According to HSE06 hybrid DFT, N on O's site in amorphous WO3 (mean over sites) (remark: this method failed its lab check; a learned potential made the glass) has an Anderson effective correlation energy U for the 0 charge state of -1.04 eV. At the r2SCAN+U level, CH3CeO7S (P41) shows a formation energy of -1.86 eV/atom. According to PET-OMAD-S (machine-learned potential), cubic IrPtSi (F-43m) has an incompressibility of 243 GPa. According to r2SCAN meta-GGA, MgZnGa3 (P21/m) has an electronic density of states at the Fermi level N(E_F) of 0.35 per eV per atom. According to r2SCAN+rVV10, a film of scandium trialuminide (111) on orthorhombic perovskite-structured yttrium orthoaluminate (010) has an interfacial distance of 1.66 angstrom. At the r2SCAN+rVV10 level, a R-3 Pd₂₀Te₇(11-20)/Pnma titanium monosilicide (210) stack shows a work of separation (WoS) of 2.70 J/m², a shortest film–substrate distance of 2.30 angstrom and a contact potential difference Φ(film) − Φ(substrate) of 0.425 eV. At the r2SCAN+U level, HfTaMoO6 (P-31c) shows a bulk-to-shear modulus ratio of 1.97, a longitudinal elastic wave velocity (v_l) of 6.13 km s⁻¹, a shear wave velocity of 3.37 km s⁻¹, an average acoustic velocity of 3.76 km s⁻¹, a Debye temperature (Θ_D) of 488 K and a glass limit of κ_lat of 1.4 W/m·K. According to r2SCAN+U shifted to the HSE06 gap, tetragonal Ba₃O₇V₂ (I4/mmm) has a calculated energy difference ΔE (absorption onset minus band gap) of 1.55 eV, a direct absorption onset at α = 10 μm⁻¹ of 3.84 eV, a direct contribution to the absorption coefficient at 589 nm of 0.00 per μm and a maximum theoretical PV efficiency for a 0.5-micrometer-thick absorber (direct absorption only) of 3.0 %.